Simulation summary

| crystal | symmetry | theory | remark | result |
|---|---|---|---|---|
| CsFeO2 | Fd-3m | r2SCAN+U | - | conventional cell volume 622.4 Å³; number of formula units Z 8; volume per atom 19.45 Å³ |
| ScTiAu₄Al₂ | No. 123 | MACE-MPA-0 (machine-learned potential) | - | conventional cell volume 138.0 Å³; number of formula units Z 1 |
| LuScAl₂O₆ | No. 14 | SevenNet-0+D3(BJ) (machine-learned potential) | - | conventional cell volume (Z = 2) 221.0 Å³; volume per atom 11.05 Å³ |
| ScTiAs | P4/nmm | r2SCAN+rVV10 | - | conventional cell volume (6 atoms) 106.2 Å³ |
| Cu₃VO₆ | No. 2 | DFT-r2SCAN | - | conventional cell volume 428.8 Å³; number of formula units Z 4 |
| cubic perovskite SrSnO₃ | - | DFT-r2SCAN | - | conventional cell volume (Z = 1) 67.10 Å³ |
| MnZnGe | No. 139 | DFT-HSE06 | doubtful | conventional cell volume 204.2 Å³; number of atoms in the cell 12 |
| EuMgPd₂ | No. 194 | DFT-PBE | - | conventional cell volume (Z = 2) 171.1 Å³ |
| zinc-blende AlAs | F-43m | DFT-PBEsol | - | conventional cell volume (Z = 4) 182.8 Å³ |
| Cu₄Si | No. 87 | DFT (LDA) | - | conventional cell volume 110.8 Å³; number of formula units Z 2; volume per atom 11.08 Å³ |
| MgCd | No. 38 | DFT-r2SCAN | - | conventional cell volume 250.8 Å³; number of formula units Z 6 |
| ordered Ga₆Te₀.₅Se₂.₅S₂ | No. 10 | MACE-MPA-0 (machine-learned potential) | - | conventional cell volume (22 atoms) 474.6 Å³ |